DFT results

1. In2 O7 Rb2 Sc2 (P-31m, #162): r²SCAN volume of the unit cell (Z = 1) 196.4 Å³
2. rock-salt protactinium monocarbide: GGA-PBEsol cell volume (Z = 4) 127.3 Å³, volume per atom 15.91 Å³